Simulation summary

Calculations on BaHfN2 (space group P4/nmm, tetragonal) with r²SCAN yield an elastic constant (C11) of 175 GPa, an elastic constant (C12) of 125 GPa, an elastic constant (C13) of 74.6 GPa, an elastic constant (C33) of 139 GPa, an elastic constant (C44) of 35.9 GPa and an elastic constant (C66) of 110 GPa.
Calculations on Cu3In2(PO4)4 (space group P21/c, monoclinic) with r²SCAN yield an elastic constant (C44) of 44.0 GPa, an elastic constant (C55) of 38.1 GPa, an elastic constant (C66) of 63.8 GPa, an elastic constant (C15) of -4.2 GPa, an elastic constant (C25) of -0.5 GPa and an elastic constant (C35) of -1.4 GPa.
With r2SCAN+rVV10, we obtain for YScIn2Te4 (space group P2/m, monoclinic) an elastic constant (C46) of 13.4 GPa.
With r2SCAN+U, we obtain for CaMn3V4O12 (space group C2/m, monoclinic) an elastic constant (C44) of 99.3 GPa, an elastic constant (C55) of 100 GPa, an elastic constant (C66) of 109 GPa, an elastic constant (C15) of 5.8 GPa, an elastic constant (C25) of -14.1 GPa and an elastic constant (C35) of -16.8 GPa.
Calculations on AgP2O6 (space group Cmcm, orthorhombic) with r²SCAN yield an elastic constant (C44) of 44.9 GPa, an elastic constant (C55) of 0.3 GPa and an elastic constant (C66) of 46.5 GPa.
Calculations on CrSnSe3 (space group R-3) with r2SCAN+rVV10 yield an elastic constant (C15) of -5.6 GPa.